Calculated properties

When cubic Cl<sub>3</sub>I<sub>4</sub>Ta<sub>3</sub> [Pa-3] is calculated with rev-vdW-DF2, the unit-cell volume (80 atoms) is 2312 Å³.
We ran GGA-PBEsol on hexagonal C<sub>7</sub>RuW<sub>6</sub> [P-6m2] and found that its cell volume V is 142.8 Å³ and its number of formula units Z is 1.
When Ag4Bi3SbO4S4 [I4mm] is calculated with r²SCAN, the cell volume is 565.0 Å³ and the number of formula units Z is 2.
When orthorhombic MgPd<sub>4</sub>Ti [Cmmm] is calculated with GGA-PBEsol, the volume of the unit cell (12 atoms) is 179.7 Å³ and the volume per atom is 14.98 Å³.
When Ni3AuIn4 [Im-3m] is calculated with MACE-MPA-0 (machine-learned potential), the cell volume (16 atoms) is 272.8 Å³ and the volume per atom is 17.05 Å³.
When orthorhombic InN<sub>3</sub>ScY [Cmcm] is calculated with PET-OMat-S+D3(BJ) (machine-learned potential), the unit cell volume (Z = 4) is 308.0 Å³.
When orthorhombic AuHRb [Cmmm] is calculated with r2SCAN+rVV10, the unit cell volume (12 atoms) is 282.8 Å³.
We ran r2SCAN+U on monoclinic AgCaNiO<sub>6</sub>Re [P2<sub>1</sub>] and found that its volume of the conventional unit cell is 227.2 Å³, its number of formula units Z is 2 and its volume per atom is 11.36 Å³.
We ran EAM (force field) on AgAl3 [P4/mmm] and found that its unit-cell volume (Z = 1) is 66.60 Å³.
When rhombohedral NO<sub>2</sub>YZr [R3m] is calculated with r²SCAN, the unit cell volume (hexagonal axes, 15 atoms) is 211.5 Å³ and the volume per atom is 14.10 Å³.
We ran r²SCAN on monoclinic As<sub>2</sub>LiNa<sub>2</sub> [C2/m] and found that its unit-cell volume (20 atoms) is 430.6 Å³.
When rock salt NTi is calculated with revPBE, the unit cell volume (Z = 4) is 78.11 Å³.
When La2Si2O7 [C2/m] is calculated with r²SCAN, the volume of the conventional unit cell (Z = 2) is 322.9 Å³.
When monoclinic NiO<sub>4</sub>Zn<sub>3</sub> [Cm] is calculated with r2SCAN+U, the unit cell volume is 374.7 Å³ and the number of atoms in the cell is 32.
When orthorhombic CaS<sub>5</sub>Sn<sub>4</sub> [Immm] is calculated with PET-MAD-S 1.6 (machine-learned potential), the unit cell volume is 491.5 Å³ and the number of formula units Z is 2.
When Zn3O2Te [Pm] is calculated with r2SCAN+rVV10, the unit cell volume is 1379 Å³ and the number of formula units Z is 13.